DFT results

PtZn2Ga (space group P63/mmc); r²SCAN; G 47.5 GPa; tensile modulus 128 GPa; Poisson's ratio 0.34; calculated density 10.5 g/cm3; K 133 GPa; universal anisotropic index 0.37
CrRh2Zn (space group Fm-3m); r²SCAN; G 88.7 GPa; tensile modulus 232 GPa; Poisson's ratio 0.31; calculated density 10 g/cm3; K 200 GPa; universal anisotropic index 1.1
Yb(H2SO4)2(HSO4)2 (space group P-1); r2SCAN+rVV10; G 9.7 GPa; tensile modulus 24.8 GPa; Poisson's ratio 0.28; calculated density 2.94 g/cm3; K 15.5 GPa; universal anisotropic index 3.8
Ce4ThO10 (space group I4/m); r²SCAN; G 79.7 GPa; tensile modulus 210 GPa; Poisson's ratio 0.32; calculated density 7.72 g/cm3; K 192 GPa; universal anisotropic index 0.81
Ba2MgAl3Sn4 (space group P-4m2); r²SCAN; G 22.9 GPa; tensile modulus 58.8 GPa; Poisson's ratio 0.29; calculated density 5.07 g/cm3; K 46.1 GPa; universal anisotropic index 0.96
Y6P2Te3Se (space group C2/m); r2SCAN+rVV10; G 48.1 GPa; tensile modulus 119 GPa; Poisson's ratio 0.24; calculated density 5.65 g/cm3; K 76.5 GPa; universal anisotropic index 0.95
La3Zn2Al (space group P4/mmm); r²SCAN; G 25.7 GPa; tensile modulus 65.4 GPa; Poisson's ratio 0.27; calculated density 5.92 g/cm3; K 48.2 GPa; universal anisotropic index 1.1
AuRuTe4 (space group P2/m); r²SCAN; G 25 GPa; tensile modulus 61 GPa